Simulation summary

r2SCAN run on tetragonal Cu2HgSe4Si (I-42m), at 300 K finished: lattice thermal conductivity (a) = 1.5 W/(m K), lattice thermal conductivity (b) = 1.5 W/(m K), lattice thermal conductivity (c) = 1.1 W/(m K)
r2SCAN run on triclinic AgO6V2 (P-1), at 600 K finished: lattice thermal conductivity (a) = 3.9 W/(m K), lattice thermal conductivity (b) = 3.0 W/(m K), lattice thermal conductivity (c) = 2.7 W/(m K)
r2SCAN run on monoclinic B4CuO10Sc2 (P21/c), at 600 K finished: lattice thermal conductivity = 4.3 W/(m K), isotopically pure lattice thermal conductivity = 4.4 W/(m K), lattice thermal conductivity in 100 nm grains = 3.8 W/(m K), lattice thermal diffusivity = 1.0 mm²/s, isochoric heat capacity = 4.13 MJ/(m³ K), heat capacity weighted anharmonic linewidth percent of frequency = 2.7
r2SCAN run on tetragonal As4CdGe2Zn (I-4), at 600 K finished: lattice thermal conductivity (a) = 4.6 W/(m K), lattice thermal conductivity (b) = 4.6 W/(m K), lattice thermal conductivity (c) = 4.7 W/(m K)
r²SCAN+U run on CrWO4 (Cmmm), at 300 K finished: lattice thermal conductivity (a) = 30 W/(m K), lattice thermal conductivity (b) = 28 W/(m K), lattice thermal conductivity (c) = 61 W/(m K)
r2SCAN run on double perovskite Ba2MoO6Zn, at 600 K finished: lattice thermal conductivity = 2.2 W/(m K), isotopically pure lattice thermal conductivity = 2.2 W/(m K), lattice thermal conductivity in 100 nm grains = 2.0 W/(m K), lattice thermal diffusivity = 0.76 mm²/s, isochoric heat capacity = 2.94 MJ/(m³ K), heat capacity weighted anharmonic linewidth percent of frequency = 6.6
r²SCAN+U run on monoclinic LaO8P2Ti (C2), at 600 K finished: lattice thermal conductivity (a) = 1.6 W/(m K), lattice thermal conductivity (b) = 2.0 W/(m K), lattice thermal conductivity (c) = 1.6 W/(m K)
r²SCAN+U run on Ba2CoF6 (Cmce), at 300 K finished: lattice thermal conductivity (a) = 2.5 W/(m K), lattice thermal conductivity (b) = 2.6 W/(m K), lattice thermal conductivity (c) = 2.5 W/(m K)
r²SCAN+rVV10 run on orthorhombic BaCuLaSe3 (Pnma), at 300 K finished: lattice thermal conductivity (a) = 1.2 W/(m K), lattice thermal conductivity (b) = 2.2 W/(m K), lattice thermal conductivity (c) = 1.0 W/(m K)
r2SCAN run on hexagonal Ca2CuP3Zn2 (P63/mmc), at 300 K finished: lattice thermal conductivity = 5.5 W/(m K), isotopically pure lattice thermal conductivity = 5.7 W/(m K), lattice thermal conductivity in 100 nm grains = 3.6 W/(m K), lattice thermal diffusivity = 2.7 mm²/s, isochoric heat capacity = 2.03 MJ/(m³ K), heat capacity weighted anharmonic linewidth percent of frequency = 2.0
r²SCAN+U run on monoclinic CoO4Te (P21/c), at 300 K finished: lattice thermal conductivity = 17 W/(m K), isotopically pure lattice thermal conductivity = 17 W/(m K), lattice thermal conductivity in 100 nm grains = 10 W/(m K), lattice thermal diffusivity = 6.1 mm²/s, isochoric heat capacity = 2.74 MJ/(m³ K), heat capacity weighted anharmonic linewidth percent of frequency = 1.0
r2SCAN run on monoclinic BaCuF7Mg (P21/c), at 300 K finished: lattice thermal conductivity (a) = 2.1 W/(m K), lattice thermal conductivity (b) = 2.3 W/(m K), lattice thermal conductivity (c) = 2.5 W/(m K)
r2SCAN run on tetragonal O5S2Ti2Y2 (I4/mmm), at 600 K finished: lattice thermal conductivity = 3.8 W/(m K), isotopically pure lattice thermal conductivity = 3.8 W/(m K), lattice thermal conductivity in 100 nm grains = 3.1 W/(m K), lattice thermal diffusivity = 1.4 mm²/s, isochoric heat capacity = 2.63 MJ/(m³ K), heat capacity weighted anharmonic linewidth percent of frequency = 6.4
r²SCAN+U+rVV10 run on triclinic Cl3INV (P-1), at 300 K finished: lattice thermal conductivity (a) = 1.4 W/(m K), lattice thermal conductivity (b) = 1.6 W/(m K), lattice thermal conductivity (c) = 0.82 W/(m K)
r²SCAN+rVV10 run on orthorhombic ordered In0.2Al0.8Sb (Imm2), at 600 K finished: lattice thermal conductivity (a) = 10 W/(m K), lattice thermal conductivity (b) = 7.1 W/(m K), lattice thermal conductivity (c) = 8.0 W/(m K)
r²SCAN+rVV10 run on tetragonal CuIn5Se8 (P-42m), at 600 K finished: lattice thermal conductivity (a) = 1.6 W/(m K), lattice thermal conductivity (b) = 1.6 W/(m K), lattice thermal conductivity (c) = 1.3 W/(m K)
r2SCAN run on orthorhombic CrLaSe3 (Pnma), at 600 K finished: lattice thermal conductivity = 1.6 W/(m K), isotopically pure lattice thermal conductivity = 1.6 W/(m K), lattice thermal conductivity in 100 nm grains = 1.4 W/(m K), lattice thermal diffusivity = 0.88 mm²/s, isochoric heat capacity = 1.79 MJ/(m³ K), heat capacity weighted anharmonic linewidth percent of frequency = 2.3
r²SCAN+rVV10 run on triclinic AlInSe3TeZn (P1), at 300 K finished: lattice thermal conductivity = 5.6 W/(m K), isotopically pure lattice thermal conductivity = 5.7 W/(m K), lattice thermal conductivity in 100 nm grains = 3.0 W/(m K), lattice thermal diffusivity = 3.8 mm²/s, isochoric heat capacity = 1.45 MJ/(m³ K), heat capacity weighted anharmonic linewidth percent of frequency = 0.87
r2SCAN run on tetragonal AgCuGeHgS4 (I-4), at 300 K finished: lattice thermal conductivity (a) = 0.89 W/(m K), lattice thermal conductivity (b) = 0.89 W/(m K), lattice thermal conductivity (c) = 0.68 W/(m K)
r2SCAN run on orthorhombic CaO4Rh2 (Pnma), at 600 K finished: lattice thermal conductivity = 6.2 W/(m K), isotopically pure lattice thermal conductivity = 6.3 W/(m K), lattice thermal conductivity in 100 nm grains = 4.9 W/(m K), lattice thermal diffusivity = 1.8 mm²/s, isochoric heat capacity = 3.54 MJ/(m³ K), heat capacity weighted anharmonic linewidth percent of frequency = 3.8
r2SCAN run on cubic AsCu3S4 (P-43m), at 300 K finished: lattice thermal conductivity = 5.0 W/(m K), isotopically pure lattice thermal conductivity = 5.0 W/(m K), lattice thermal conductivity in 100 nm grains = 3.1 W/(m K), lattice thermal diffusivity = 2.4 mm²/s, isochoric heat capacity = 2.09 MJ/(m³ K), heat capacity weighted anharmonic linewidth percent of frequency = 2.9 [observed: AsCu3S4 (phase not stated): thermal conductivity = 3.02 W/(m K) (300 K)]
r²SCAN+U run on monoclinic CoCrLa2O6 (P21/c), at 600 K finished: lattice thermal conductivity (a) = 3.1 W/(m K), lattice thermal conductivity (b) = 2.9 W/(m K), lattice thermal conductivity (c) = 2.7 W/(m K)
r2SCAN run on rhombohedral F12Hf3K2O (R-3m), at 600 K finished: lattice thermal conductivity (a) = 1.3 W/(m K), lattice thermal conductivity (b) = 1.3 W/(m K), lattice thermal conductivity (c) = 0.65 W/(m K)
r²SCAN+U run on monoclinic Mn2O6SbV (P21/c), at 300 K finished: lattice thermal conductivity (a) = 4.9 W/(m K), lattice thermal conductivity (b) = 5.0 W/(m K), lattice thermal conductivity (c) = 4.7 W/(m K)